Computed values

MgGa₂O₄ (R3m, #160) | DFT (r2SCAN) | static ε_r: 10.0 [experiment: MgGa2O4 (spinel, Fd-3m): static permittivity 11.7]